Calculations on monoclinic Al4 Ni1 Pt1 in P2/m with EAM (force field) (remark: doubtful: it relaxed to a cell whose proportions differ from the given one's by over 8%) yield a cell volume V (Z = 1) of 88.95 Å³.
Calculations on monoclinic C2 Cl4 S1 in C2 with r²SCAN+rVV10 yield a cell volume V of 302.0 Å³ and a number of atoms in the cell of 14.
Calculations on orthorhombic Ba2 Ni1 S5 U1 in Cmc2_1 with r²SCAN+rVV10 yield a cell volume V of 916.6 Å³ and a number of formula units Z of 4.
Calculations on hexagonal Cd1 Cs1 Sb1 in P6_3mc with MACE-MPA-0 (machine-learned potential) yield a cell volume V of 273.8 Å³ and a number of atoms in the cell of 6.
With r²SCAN+D3(BJ), we obtain for orthorhombic copper germanate (remark: not the ground state) a cell volume V of 116.9 Å³ and a number of atoms in the cell of 10.
With DFT (PBEsol), we obtain for monoclinic C1 Si1 Sn2 in C2 a cell volume V (Z = 4) of 318.9 Å³.
Calculations on Rh3Be5 in Cmmm with DFT (r2SCAN) yield a cell volume V (16 atoms) of 159.7 Å³.
Calculations on monoclinic Bi3 Sb1 Te6 in C2/m with r²SCAN+rVV10 yield a cell volume V (40 atoms) of 1382 Å³.
Calculations on tetragonal Eu1 Ge3 Ir1 in I4mm with DFT (PBE) yield a cell volume V (10 atoms) of 201.3 Å³ and a volume per atom of 20.13 Å³.
Calculations on tetragonal La2 Mg1 Si2 in P4/mbm with DFT (r2SCAN) yield a cell volume V of 255.3 Å³, a number of atoms in the cell of 10 and a volume per atom of 25.53 Å³.
Calculations on NbTiO4 in I-4m2 with DFT (PBEsol) yield a cell volume V (12 atoms) of 145.6 Å³ and a volume per atom of 12.13 Å³.
With DFT (r2SCAN), we obtain for rhombohedral MgB2O4 (magnesium metaborate) in R-3 a cell volume V (hexagonal axes, Z = 18) of 1052 Å³.